Calculated properties

CeTl4Se4 in C2/m was studied in r2SCAN+rVV10 shifted to the HSE06 gap, where its static refractive index n(0) equals 3.01, its electronic contribution to the dielectric constant equals 9.08, its 589 nm refractive index equals 3.72, its optical anisotropy Δn in the long-wavelength limit equals 0.039, its optical anisotropy Δn (589 nm) equals 0.261 and its direct optical absorption onset E_onset at 1 μm⁻¹ equals 1.68 eV.
TbCeK2Te4 in P2/m was studied in r2SCAN+rVV10 shifted to the HSE06 gap, where its static refractive index n(0) equals 2.36, its electronic contribution to the dielectric constant equals 5.56, its 589 nm refractive index equals 2.54, its optical anisotropy Δn in the long-wavelength limit equals 0.149, its optical anisotropy Δn (589 nm) equals 0.224 and its direct optical absorption onset E_onset at 1 μm⁻¹ equals 3.05 eV.
TiNa2GeO5 in P4/nmm was studied in r2SCAN shifted to the HSE06 gap, where its static refractive index n(0) equals 1.75, its electronic contribution to the dielectric constant equals 3.08, its 589 nm refractive index equals 1.78, its optical anisotropy Δn in the long-wavelength limit equals 0.047, its optical anisotropy Δn (589 nm) equals 0.047 and its νd equals 40.
V6O7F5 in P1 was studied in r2SCAN+U shifted to the HSE06 gap, where its static refractive index n(0) equals 2.44, its electronic contribution to the dielectric constant equals 5.98, its 589 nm refractive index equals 2.81, its optical anisotropy Δn in the long-wavelength limit equals 0.428, its optical anisotropy Δn (589 nm) equals 0.536 and its direct optical absorption onset E_onset at 1 μm⁻¹ equals 1.66 eV.
Within r2SCAN shifted to the HSE06 gap + spin-orbit coupling, BiCa2Ba2SbS in I4mm is found to have a static refractive index n(0) of 3.05, an electronic contribution to the dielectric constant of 9.31, a 589 nm refractive index of 3.60, an optical anisotropy Δn in the long-wavelength limit of 0.242, an optical anisotropy Δn (589 nm) of 0.265 and a direct optical absorption onset E_onset at 1 μm⁻¹ of 0.69 eV.
Within r2SCAN+rVV10 shifted to the HSE06 gap, K3SbSeS3 in R3c is found to have a static refractive index n(0) of 2.05, an electronic contribution to the dielectric constant of 4.21, a 589 nm refractive index of 2.15, an optical anisotropy Δn in the long-wavelength limit of 0.064, an optical anisotropy Δn (589 nm) of 0.087 and a νd of 13.
Within r2SCAN shifted to the HSE06 gap, K2LuCO7P in P21/m is found to have a static refractive index n(0) of 1.54, an electronic contribution to the dielectric constant of 2.38, a 589 nm refractive index of 1.55, an optical anisotropy Δn in the long-wavelength limit of 0.065, an optical anisotropy Δn (589 nm) of 0.068 and a νd of 68.
Within r2SCAN+rVV10 shifted to the HSE06 gap, RbK2InI4 in P2/m is found to have a static refractive index n(0) of 1.90, an electronic contribution to the dielectric constant of 3.61, a 589 nm refractive index of 1.98, an optical anisotropy Δn in the long-wavelength limit of 0.011, an optical anisotropy Δn (589 nm) of 0.013 and a νd of 15.
TcCoO5 in C2/c was studied in r2SCAN+U shifted to the HSE06 gap, where its static refractive index n(0) equals 2.26, its electronic contribution to the dielectric constant equals 5.12, its 589 nm refractive index equals 2.47, its optical anisotropy Δn in the long-wavelength limit equals 0.465, its optical anisotropy Δn (589 nm) equals 0.680 and its direct optical absorption onset E_onset at 1 μm⁻¹ equals 2.62 eV.
Tl3Na2KF6 in C2/m was studied in r2SCAN shifted to the HSE06 gap, where its static refractive index n(0) equals 1.84, its electronic contribution to the dielectric constant equals 3.37, its 589 nm refractive index equals 1.90, its optical anisotropy Δn in the long-wavelength limit equals 0.133, its optical anisotropy Δn (589 nm) equals 0.180 and its νd equals 16.
Within r2SCAN+rVV10 shifted to the HSE06 gap, MgCd2I6 in C2/m is found to have a static refractive index n(0) of 2.16, an electronic contribution to the dielectric constant of 4.67, a 589 nm refractive index of 2.25, an optical anisotropy Δn in the long-wavelength limit of 0.042, an optical anisotropy Δn (589 nm) of 0.050 and a νd of 18.
Mg2SrK3Cl9 in P-3m1 was studied in r2SCAN+rVV10 shifted to the HSE06 gap, where its static refractive index n(0) equals 1.62, its electronic contribution to the dielectric constant equals 2.63, its 589 nm refractive index equals 1.64, its optical anisotropy Δn in the long-wavelength limit equals 0.010, its optical anisotropy Δn (589 nm) equals 0.011 and its νd equals 49.
Within r2SCAN+rVV10 shifted to the HSE06 gap, ScBiK2Se4 in P2/m is found to have a static refractive index n(0) of 2.67, an electronic contribution to the dielectric constant of 7.13, a 589 nm refractive index of 2.99, an optical anisotropy Δn in the long-wavelength limit of 0.338, an optical anisotropy Δn (589 nm) of 0.551 and a direct optical absorption onset E_onset at 1 μm⁻¹ of 2.78 eV.
Nb2Pd3S8 in Pbam was studied in r2SCAN shifted to the HSE06 gap, where its static refractive index n(0) equals 3.42, its electronic contribution to the dielectric constant equals 11.7, its 589 nm refractive index equals 3.99, its optical anisotropy Δn in the long-wavelength limit equals 0.192, its optical anisotropy Δn (589 nm) equals 0.650 and its direct optical absorption onset E_onset at 1 μm⁻¹ equals 1.36 eV.
BiLiNa2Br6 in R3 was studied in r2SCAN+rVV10 shifted to the HSE06 gap, where its static refractive index n(0) equals 1.96, its electronic contribution to the dielectric constant equals 3.85, its 589 nm refractive index equals 2.04, its optical anisotropy Δn in the long-wavelength limit equals 0.037, its optical anisotropy Δn (589 nm) equals 0.044 and its νd equals 16.
Within r2SCAN shifted to the HSE06 gap, Bi16O25 in I-42m is found to have a static refractive index n(0) of 2.98, an electronic contribution to the dielectric constant of 8.87, a 589 nm refractive index of 2.46, an optical anisotropy Δn in the long-wavelength limit of 0.467, an optical anisotropy Δn (589 nm) of 0.098 and a direct optical absorption onset E_onset at 1 μm⁻¹ of 0.55 eV.
Within r2SCAN shifted to the HSE06 gap, Bi2CaO4 in Imma is found to have a static refractive index n(0) of 2.37, an electronic contribution to the dielectric constant of 5.61, a 589 nm refractive index of 2.55, an optical anisotropy Δn in the long-wavelength limit of 0.069, an optical anisotropy Δn (589 nm) of 0.120 and a direct optical absorption onset E_onset at 1 μm⁻¹ of 2.82 eV.
Within r2SCAN+rVV10 shifted to the HSE06 gap, disodium diselenide (Na2Se2) in P-62m is found to have a static refractive index n(0) of 2.16, an electronic contribution to the dielectric constant of 4.66, a 589 nm refractive index of 2.31, an optical anisotropy Δn in the long-wavelength limit of 0.810, an optical anisotropy Δn (589 nm) of 1.072 and a direct optical absorption onset E_onset at 1 μm⁻¹ of 3.58 eV.
Within r2SCAN shifted to the HSE06 gap, NaLiSe in Pnma is found to have a static refractive index n(0) of 2.07, an electronic contribution to the dielectric constant of 4.29, a 589 nm refractive index of 2.16, an optical anisotropy Δn in the long-wavelength limit of 0.016, an optical anisotropy Δn (589 nm) of 0.021 and a νd of 16.
Within r2SCAN shifted to the HSE06 gap, silicon(IV) oxide (SiO2) in Fd-3m is found to have a static refractive index n(0) of 1.40, an electronic contribution to the dielectric constant of 1.97, a 589 nm refractive index of 1.41, a νd of 88, a direct optical absorption onset E_onset at 1 μm⁻¹ of 9.12 eV and a computed blueshift of the absorption onset from the bandgap of 1.95 eV. Experiment gives it a refractive index of 1.479 (high cristobalite (cubic), at 589 nm). Experiment gives SiO2 (phase not stated) an electronic permittivity of 2.3 (square of refractive index).
Within r2SCAN+U shifted to the HSE06 gap, MnAgO2 in Cmcm is found to have a static refractive index n(0) of 2.40, an electronic contribution to the dielectric constant of 5.76, a 589 nm refractive index of 2.55, an optical anisotropy Δn in the long-wavelength limit of 0.271, an optical anisotropy Δn (589 nm) of 0.339 and a direct optical absorption onset E_onset at 1 μm⁻¹ of 2.69 eV.
Within r2SCAN shifted to the HSE06 gap, TiPN3 in P-1 is found to have a static refractive index n(0) of 2.82, an electronic contribution to the dielectric constant of 7.96, a 589 nm refractive index of 3.16, an optical anisotropy Δn in the long-wavelength limit of 0.370, an optical anisotropy Δn (589 nm) of 0.608 and a direct optical absorption onset E_onset at 1 μm⁻¹ of 2.32 eV.
NaLuS2O8 in P21/m was studied in r2SCAN shifted to the HSE06 gap, where its static refractive index n(0) equals 1.64, its electronic contribution to the dielectric constant equals 2.68, its 589 nm refractive index equals 1.65, its optical anisotropy Δn in the long-wavelength limit equals 0.051, its optical anisotropy Δn (589 nm) equals 0.053 and its νd equals 77.
Ag(C4H4N2)(NO2) in C2/c was studied in r2SCAN+rVV10 shifted to the HSE06 gap, where its static refractive index n(0) equals 1.86, its electronic contribution to the dielectric constant equals 3.45, its 589 nm refractive index equals 1.92, its optical anisotropy Δn in the long-wavelength limit equals 0.403, its optical anisotropy Δn (589 nm) equals 0.437 and its νd equals 17.